First-principles data

## Mg8In3Bi2 (Cmmm)
r2SCAN meta-GGA results
Bader partial charge averaged over Mg sites: 1.44 e
Bader partial charge averaged over In sites: -2.24 e
Bader partial charge averaged over Bi sites: -2.38 e